With r2SCAN+rVV10, we obtain for YRh₂Si₂ (#139) (partner: MgO(001)) a W_adh with MgO(001) (DFT, r²SCAN+rVV10) of 1.18 J/m2.

With r2SCAN+rVV10, we obtain for HfTaAl₆ (#123) a W_adh with MgO(001) (DFT, r²SCAN+rVV10) of 0.75 J/m2, an interfacial energy with MgO(001) (r2SCAN+rVV10) of 2.45 J/m2 and an adhesion-to-cohesion ratio for contact with MgO(001) at the r²SCAN-rVV10 level of 0.19.